DFT results

* rhombohedral Tl₃SbS₃ (R3m): r2SCAN+rVV10 unit-cell volume (hexagonal axes) 589.5 Å³, number of formula units Z 3
* trigonal AuCuSn₂ (P-3m1): MACE-MPA-0 (machine-learned potential) unit-cell volume 86.10 Å³, number of atoms in the cell 4, volume per atom 21.52 Å³